First-principles data

Q: What does DFT-r2SCAN give for Y3(SeO3)4F (P6_3)?
A: The E_hull is 0.0 meV per atom, the E_coh is 5.08 eV per atom and the mass density is 4.18 g cm⁻³.

Task: estimate the DFT-HSE06 result for RbGaPaBr6 (P-31c).
Answer: calculated lowest direct bandgap 3.40 eV

Q: What does DFT-HSE06 give for S-site F in NdEr3S6 (P2_1/m) (Wyckoff 2e, x = 0.48, y = 0.25, z = 0.11) (remark: further charges may be stable; 4f levels left out)?
A: The (+/0) level relative to the valence band maximum is 1.76 eV and the (+/0) level's depth below the conduction band minimum is 0.04 eV.

Q: What does DFT-HSE06 give for BaFe(SO4)2 (P-1)?
A: The highest Fe on-site moment magnitude within atom-centered spheres is 3.49 μB.

Q: What does r2SCAN+SOC give for TaFeRuPt (Pmmm)?
A: The magnetic polarization J (spin only) is 0.54 T.

Q: What does r2SCAN+rVV10 give for a MoS2(0001) [P6_3/mmc]/HfO2(101) [P4_2/nmc] stack?
A: The interfacial work of separation is 0.365 J/m2, the closest atomic contact across the interface is 3.02 Å and the interfacial dipole is 0.00853 eV.

Task: estimate the optB88-vdW result for Ca2Au2AsBi (P3m1).
Answer: lowest optical phonon frequency at Γ (imaginary shown as negative) 49.39 cm^-1

Q: What does DFT-r2SCAN give for K8Na3Tl13 (01-12) (R-3m) (top layer K, then Tl)?
A: The WF is 2.4 eV.

Q: What does DFT-r2SCAN give for La4Fe3IrSi4 (P-4m2)?
A: The Fe–Si nearest-neighbor distance is 2.39 Å, the Ir–Si nearest-neighbor distance is 2.39 Å and the La–Fe nearest-neighbor distance is 3.08 Å.

Task: estimate the DFT-HSE06 result for KNa2BO3 (Pmmn).
Answer: calculated lowest direct bandgap 4.99 eV and calculated E_g^SOC 4.68 eV

Task: estimate the DFT-r2SCAN result for V2NiRh (I4/mmm).
Answer: V 3d electron count per atom (filled states) 3.9, normalized first moment of the occupied V 3d projected density of states about E_F -1.91 eV, Ni 3d electron count per atom (filled states) 8.8, normalized first moment of the occupied Ni 3d projected density of states about E_F -2.27 eV, Rh 4d electron count per atom (filled states) 8.2 and normalized first moment of the occupied Rh 4d projected density of states about E_F -3.53 eV

Task: estimate the DFT-r2SCAN result for Ca6CoN5 (P6_3/mcm).
Answer: m_e* in the ab plane 27 m0 and electron effective mass along [001] 23 m0

Task: estimate the DFT-HSE06 result for KV5Se8 (Cm).
Answer: calculated lowest direct bandgap 0.92 eV

Task: estimate the r2SCAN+SOC result for conduction electrons in scheelite thorium germanate.
Answer: thermopower at 600 K for a doping level of 1e+18 cm⁻³ -562 μV/K, thermopower at 600 K for a doping level of 1e+19 cm⁻³ -366 μV/K, thermopower at 600 K for a doping level of 1e+20 cm⁻³ -196 μV/K and thermopower at 600 K for a doping level of 1e+21 cm⁻³ -119 μV/K

Task: estimate the r2SCAN+rVV10 result for Sb2AsS2 (10-1) (C2/m) (top layer S, then Sb).
Answer: WF 5.4 eV

Task: estimate the DFT-r2SCAN result for KGdTa2O7 (P4/mmm).
Answer: K 3p electron count per atom (filled states) 6.0, mean energy of the filled potassium 3p states measured from the valence band edge -12.03 eV, Gd 5d electron count per atom (filled states) 1.1, mean energy of the filled gadolinium 5d states measured from the valence band edge -3.07 eV, Gd 4f electron count per atom (filled states) 7.1 and mean energy of the filled gadolinium 4f states measured from the valence band edge -3.83 eV

Q: What does DFT-r2SCAN give for ZrTiRh6 (P6_3/mmc)?
A: The absolute value of the nuclear quadrupole coupling constant of titanium is 5.88 MHz and the frequency of the uppermost Ti NQR line is 1.26 MHz.

Q: What does DFT-r2SCAN give for MgTaRuIr (F-43m)?
A: The E_hull is 0.0 meV per atom, the E_coh is 6.41 eV per atom, the mass density is 13.67 g cm⁻³ and the DFT+SOC formation energy is -0.637 eV per atom.

Q: What does DFT-r2SCAN give for Na3(CO3)F (R-3c)?
A: The E_hull is 7 meV per atom, the E_coh is 4.67 eV per atom and the mass density is 2.75 g cm⁻³.

Q: What does mBJ give for Mg2NH (Fd-3m)?
A: The median optical excitation energy is 7.227 eV.

Q: What does DFT-PBEsol give for Li3BiO4 (I-42m)?
A: The heat of formation is -1.6 eV per atom.

Q: What does DFT-r2SCAN give for a neutral B vacancy in CaPt2B2C (I4/mmm) (30-atom cell)?
A: The density of electronic states g(E) within roughly 0.4 eV on either side of the Fermi level is 0.195 states/eV per atom.

Q: What does DFT-r2SCAN give for Zr2VIn3 (R-3m) (remark: without LO-TO splitting)?
A: The ω_max(Γ) is 335 cm^-1.

Q: What does DFT-r2SCAN give for Ti7Zn3 (C2/m)?
A: The shear modulus is 52.1 GPa, the E is 134 GPa, the Poisson's ratio (μ) is 0.29, the mass density is 5.48 g cm⁻³, the bulk modulus (K) is 104 GPa and the universal elastic anisotropy index is 1.4.

Q: What does DFT-r2SCAN give for CuScSe2 (C2/m) (at a temperature of 300 K)?
A: The a-axis lattice thermal conductivity is 2.8 W/mK, the κ_L,b is 3.9 W/mK and the lattice thermal conductivity along the c axis is 2.8 W/mK.

Q: What does r2SCAN+rVV10 give for Cs3Sr2CaBr9 (P-3m1)?
A: The calculated electronic band gap is 5.0 eV.

Q: What does DFT-r2SCAN give for NiRu3Ga4 (Pmmm)?
A: The Ga 4p electron count per atom (filled states) is 2.1 and the normalized first moment of the occupied Ga 4p projected density of states about E_F is -4.18 eV.

Task: estimate the DFT-r2SCAN result for CaAu9Bi2 (R-3m).
Answer: density of states at the Fermi level with spin-orbit coupling 0.38 per eV per atom

Task: estimate the DFT-r2SCAN result for CoPtGe4 (R-3m).
Answer: average partial charge on cobalt by Bader partitioning -0.31 e, average partial charge on platinum by Bader partitioning -1.03 e and average partial charge on germanium by Bader partitioning 0.34 e

Q: What does r2SCAN+rVV10 give for BSeF (P2_1/m)?
A: The B–F nearest-neighbor distance is 1.34 Å and the B–Se nearest-neighbor distance is 2.10 Å.

Q: What does r2SCAN+rVV10 with HSE06 band edges give for Sn-site In in tin(II) monofluorophosphate (P2_1/c) (at the chemical potential limit most favorable to the defect)?
A: The defect formation energy at mid-gap is 0.96 eV.

Q: What does DFT-r2SCAN give for TiMnC (P-62m) (remark: metallic, and in good metals electrons carry most of the heat)?
A: The ratio of bulk to shear moduli (K/G) is 1.40, the longitudinal sound velocity v_L is 9.37 km/s, the shear sound velocity is 5.66 km/s, the average sound velocity is 6.26 km/s, the Debye temp. is 878 K and the theoretical minimum κ_L is 2.6 W/mK.